Calculated properties

Calculations on B$_{3}$AsSe$_{3}$S$_{3}$ in Pa$\bar{3}$ with DFT-r2SCAN yield a volume of the unit cell (Z = 8) of 2190 Å³.

Calculations on rock-salt aluminium nitride with DFT-HSE06 yield a unit cell volume (8 atoms) of 65.47 Å³ and a volume per atom of 8.184 Å³.

Calculations on Ca2CdO3 in P-3m1 with DFT-r2SCAN yield a unit cell volume of 80.76 Å³ and a number of atoms in the cell of 6.

Calculations on Lu$_{3}$ScGe$_{4}$ in Cm with PET-OMat-S (machine-learned potential) yield a unit-cell volume (Z = 2) of 335.4 Å³.

With DFT-HSE06, we obtain for PbVAsO$_{6}$ in P312 a unit-cell volume of 114.7 Å³ and a number of formula units Z of 1.

Calculations on face-centered cubic hafnium metal with DFT-PBEsol yield a unit cell volume (4 atoms) of 86.62 Å³.

Calculations on Ta$_{3}$Ru$_{2}$CN$_{4}$ in P3m1 with BEEF-vdW yield a cell volume V of 109.5 Å³ and a number of formula units Z of 1.

With MACE-MPA-0 (machine-learned potential), we obtain for Hg2WMoN4 in P-6m2 (remark: doubtful: it relaxed to a cell whose proportions differ from the given one's by over 8%) a volume of the conventional unit cell of 120.9 Å³ and a number of formula units Z of 1.

With MACE-MPA-0 (machine-learned potential), we obtain for α-quartz silicon(IV) oxide in P3$_{1}$21 a unit cell volume (Z = 3) of 120.3 Å³.

With Stillinger-Weber (force field), we obtain for Hg$_{2}$SeTe in P$\bar{4}$m2 a unit cell volume of 123.3 Å³ and a number of formula units Z of 1.

With r2SCAN+U, we obtain for Ca2Cu(AsO4)2·2H2O in P21/c a unit cell volume (38 atoms) of 405.5 Å³ and a volume per atom of 10.67 Å³.

Calculations on Ba$_{6}$SnO$_{8}$ in Fm$\bar{3}$m with SevenNet-l3i5 (machine-learned potential) yield a volume of the conventional unit cell (60 atoms) of 1300 Å³.

Calculations on Li$_{2}$Sn$_{3}$O$_{7}$ in P$\bar{1}$ with r2SCAN+rVV10 yield a unit cell volume of 283.7 Å³, a number of atoms in the cell of 24 and a volume per atom of 11.82 Å³.

Calculations on C15 ytterbium dialuminide with revPBE yield a unit-cell volume (Z = 8) of 500.9 Å³ and a volume per atom of 20.87 Å³.

With DFT (LDA), we obtain for Lu$_{2}$H$_{2}$ClI$_{3}$ in P3m1 a unit cell volume (8 atoms) of 176.7 Å³.

With PET-OMat-S (machine-learned potential), we obtain for La$_{2}$Se$_{2}$HI in Pmm2 a unit-cell volume (Z = 1) of 173.6 Å³.

With r2SCAN+D3, we obtain for ZrCl2 in Pnma a volume of the unit cell (Z = 4) of 269.0 Å³.

Calculations on Li4Cl3Br in C2/m with DFT-PBEsol yield a unit cell volume (16 atoms) of 273.7 Å³ and a volume per atom of 17.11 Å³.

With DFT-r2SCAN, we obtain for SrBi$_{2}$O$_{4}$ in C2/m a volume of the conventional unit cell (28 atoms) of 532.3 Å³.

Calculations on RbCrS$_{2}$O$_{6}$ in P6$_{3}$mc with PBE+U yield a volume of the conventional unit cell of 323.2 Å³ and a number of atoms in the cell of 20.

With DFT-PBEsol, we obtain for CoRu2Ni3GeSi5 in P4mm a volume of the conventional unit cell of 145.0 Å³, a number of atoms in the cell of 12 and a volume per atom of 12.08 Å³.

With r2SCAN+D3(BJ), we obtain for GeGaAsS in P3m1 a cell volume (4 atoms) of 91.87 Å³.

With DFT-PBEsol, we obtain for La$_{2}$Y$_{3}$ScS$_{9}$ in P3m1 a cell volume (15 atoms) of 344.9 Å³.

With DFT-HSE06, we obtain for NbCo$_{2}$ in Fd$\bar{3}$m a cell volume V (24 atoms) of 294.5 Å³.